Calculations on Mg1 Mn4 S8 Zn1 [C2/m] with DFT-r2SCAN yield a magnetic moment of 0.00 μB/formula unit.